Calculated properties

monoclinic Ti2Pt2SnGe [No. 6] by DFT (r2SCAN) -> mean electron mass 0.78 electron masses
CsIn(SO4)2 [P-3] by DFT (r2SCAN) -> mean electron mass 0.80 electron masses
Na2Ba6Nb2O9(PO4)2 [P-3m1] by DFT (r2SCAN) -> mean electron mass 2.20 electron masses
trigonal BiMgIrO6 [No. 163] by DFT (r2SCAN) -> mean electron mass 1.10 electron masses
monoclinic Si2H2Cl4 [No. 14], uniaxial [001] strain of +1% by hybrid DFT (HSE06) (remark: doubtful) -> mean electron mass 1.69 electron masses
EuCuTeO6 [P-31c] by DFT (r2SCAN) -> mean electron mass 16.00 electron masses